Computed values

When Mg$_3$GaBi$_2$ (C2/m, #12) is calculated with r²SCAN+rVV10, the reflectance at a wavelength of 450 nm is 66 %, the reflectance at a wavelength of 550 nm is 64 %, the reflectance at a wavelength of 633 nm is 57 % and the reflectance at a wavelength of 650 nm is 56 %.
We ran r²SCAN on GePoO$_4$ (I4$_1$/amd, #141) and found that its formation energy per atom is -1.42 eV atom⁻¹.
We ran r²SCAN+SOC on IrAg$_7$ (Fm-3m, #225) (+1.5% (001) biaxial strain) and found that its volume per atom is 16.8 Å^3/atom.
We ran r²SCAN on Mn3Co4Ga (I4/mmm) and found that its maximum magnetic moment on an individual atom is 3.12 Bohr magnetons, its magnetization is 1.55 T, its magnitude of the spin polarisation of the Fermi-level density of states is 72 % and its energy change from FM to the most stable non-FM ordering is 92 meV per magnetic atom.
When selenium substituting for tellurium (SeTe) (site 2 of 4) in Cd$_3$Hg$_3$S$_2$Te$_4$ (Pm, #6) (substitution level 1/8) is calculated with vdW-DF3-opt2, the ΔE$_{sub}$ is -0.24 eV.
We ran r²SCAN on Ti$_2$Nb$_4$Al$_3$C$_3$ (C2/c, #15) and found that its C 2p orbital occupancy per atom is 3.2 and its E$_F$-referenced center of mass of the occupied C 2p partial DOS is -4.26 eV.
When V$_2$Mn$_3$Al (Cmmm, #65) is calculated with r²SCAN, the compression modulus is 102 GPa.
When Ca2Ir3PtSn4 (P-4m2) is calculated with r²SCAN, the hyperbolic bandwidth is 0.00 eV and the mean imaginary dielectric constant ε₂ due to interband transitions at wavelengths of 800 to 2500 nm is 46.
When NaAg$_2$F$_4$ (I4$_1$/amd, #141) is calculated with r²SCAN, the ω$_p$ is 1.03 eV, the Fermi velocity v$_F$ (rms) is 1.74 ×10⁵ m/s, the ρ·λ is 88.1 ×10⁻¹⁶ Ω m², the lowest plasma frequency ω$_p$ is 0.11 eV, the highest plasma frequency ω$_p$ in any direction is 1.26 eV and the electrical resistivity times electron mean free path (ρ·λ) for transport along the best axis is 59.3 ×10⁻¹⁶ Ω m².
When wolframite-type indium orthovanadate (P2/c, #13) (+1.6% (001) biaxial strain) is calculated with HSE06, the calculated bandgap is 3.02 eV.
We ran r²SCAN+rVV10 with HSE06 band edges on a sulfur vacancy (VS) in Nb$_3$SBr$_7$ (P3m1, #156) and found that its (+/0) CTL above the VBM is 0.48 eV and its (+/0) CTL below the CBM is 1.12 eV.
We ran r²SCAN on CsWSbO$_6$ (Ima2, #46) and found that its distance between the nearest tungsten and oxygen atoms is 1.79 angstrom, its distance between the nearest antimony and oxygen atoms is 1.95 angstrom and its distance between the nearest cesium and oxygen atoms is 3.07 angstrom.
We ran r²SCAN on MgAg$_{12}$Al$_6$ (R-3, #148) and found that its average net Bader charge per Mg atom is 1.58 e, its average net Bader charge per Ag atom is -0.57 e and its average net Bader charge per Al atom is 0.87 e.
We ran r²SCAN on YSc$_2$In (Immm, #71) and found that its mean imaginary dielectric constant ε₂ due to interband transitions at wavelengths of 800 to 2500 nm is 31.
We ran r²SCAN+rVV10 shifted to the HSE06 gap on K2Cd2SnTe4 (C2/m) and found that its calculated energy difference ΔE (absorption onset minus band gap) is 0.63 eV, its photon energy at which the direct absorption coefficient reaches 10 μm⁻¹ is 2.53 eV, its 589 nm absorption coefficient due to k-conserving transitions is 1.2 per μm and its ideal solar cell efficiency for a 0.5 μm thick absorber with direct absorption only is 16.1 %.
When Ca3Ni2Sn3 (Cmcm) is calculated with r²SCAN, the shear modulus of elasticity is 29.9 GPa, the E is 77.0 GPa, the ν is 0.29, the calculated density is 5.30 g cm⁻³, the bulk modulus (K) is 59.1 GPa and the Ranganathan–Ostoja-Starzewski anisotropy index is 0.12.